Simulation summary

TaO(PO4) [Cc] | GW (G0W0 from r2SCAN) | theoretical band gap: 6.11 eV
BaFe2S4 [I4/m], (100) surface, 10.9 Å film | LDA (remark: doubtful) | theoretical band gap: 0.00 eV